orthorhombic SnSiO₄ (space group Cmmm), ε_biax = -2% in the (001) plane | GGA-PBEsol | longest distance from Si to its first shell of neighbours 1.873 Å | strain normal to the (001) plane 1.446 %
rhombohedral InSe, freestanding sheet, number of layers: 3 | PET-OMAD-S+D3(BJ) (machine-learned potential) | cleavage energy 0.51 J/m2
tetragonal CoNiSi₄ (space group P4/mmm) | GGA-PBEsol | resistivity times mean free path, ρλ (along c) 16.30 10⁻¹⁶ Ω m²
rhombohedral Hf₂Mo₃Zn (space group R3̄m) | r2SCAN meta-GGA | density 11.30 g/cm³ | energy above competing phases 87 meV/atom | cohesive energy 5.29 eV/atom | states at Fermi level 1.09 per eV per atom